Computed values

Crystal, Symmetry, Method, Result
AgGa7Ti8O28, P1, HSE06 hybrid DFT, cell volume (44 atoms) 566.3 Å³; volume per atom 12.87 Å³
tetragonal PbInI₅, I4̄, r2SCAN+rVV10, cell volume (14 atoms) 600.0 Å³
LiAlSe2, I-42d, r2SCAN meta-GGA, cell volume 371.4 Å³; number of atoms in the cell 16
orthorhombic Hf₂Ni₃Si₈, Amm2, r2SCAN meta-GGA, cell volume 369.2 Å³; number of atoms in the cell 26
C14 HfFe2, P63/mmc, CHGNet 0.3.0 (machine-learned potential), cell volume 170.7 Å³; number of formula units Z 4
trigonal In₄N₃As, P3m1, SOGGA, cell volume 143.4 Å³; number of atoms in the cell 8; volume per atom 17.92 Å³
hexagonal TaNbN₂, P6̄, rev-vdW-DF2, cell volume 136.8 Å³; number of formula units Z 3
Al3AsN2, Cmc21, DFT (PBE), cell volume 330.3 Å³; number of atoms in the cell 24; volume per atom 13.76 Å³
hexagonal Hf₃TaW₂N₆, P6̄, SevenNet-0 (machine-learned potential), cell volume (12 atoms) 140.2 Å³
Co6GaAl5, Cmmm, DFT (PBEsol), cell volume 270.6 Å³; number of atoms in the cell 24; volume per atom 11.27 Å³
WO3(N2O4), P21, r2SCAN+rVV10, cell volume (Z = 4) 524.0 Å³
trigonal CdHg₂ZnTe₄, P3m1, r2SCAN meta-GGA, cell volume 269.5 Å³; number of formula units Z 1
C1b NiMnSb, -, DFT (PBE), cell volume 205.5 Å³; number of formula units Z 4; volume per atom 17.13 Å³
hexagonal Ti₃C₂P, P6₃/mmc, r2SCAN meta-GGA, cell volume 141.0 Å³; number of formula units Z 2
hexagonal GdAgO₂, P6₃/mmc, r2SCAN meta-GGA, cell volume 137.8 Å³; number of atoms in the cell 8
orthorhombic Sr₄SeTe₂S, Cmmm, r2SCAN meta-GGA, cell volume 538.6 Å³; number of formula units Z 2
Pb3CGe2, P-4m2, DFT (PBEsol), cell volume (Z = 2) 321.9 Å³; volume per atom 26.83 Å³
monoclinic Ru₂TiMoSi₄, Pm, DFT (PBEsol), cell volume 108.2 Å³; number of formula units Z 1; volume per atom 13.53 Å³
hexagonal Ag₈Nb₉S₁₇F, P6₃mc, r2SCAN+rVV10, cell volume (70 atoms) 1343 Å³
WMoSb2I2, P-6m2, rev-vdW-DF2, cell volume 143.7 Å³; number of atoms in the cell 6; volume per atom 23.95 Å³
orthorhombic LuNiGa, Pnma, r2SCAN meta-GGA, cell volume 201.4 Å³; number of formula units Z 4; volume per atom 16.78 Å³
monoclinic Ni₃RuCo₄Si₃Ge, Pm, r2SCAN meta-GGA, cell volume (12 atoms) 133.9 Å³; volume per atom 11.16 Å³
orthorhombic HfZrSi₂O₈, Pmmm, r2SCAN+rVV10, cell volume 124.9 Å³; number of formula units Z 1; volume per atom 10.41 Å³
monoclinic RbCrS₂, C2/c, DFT (PBEsol), cell volume (Z = 4) 408.5 Å³; volume per atom 25.53 Å³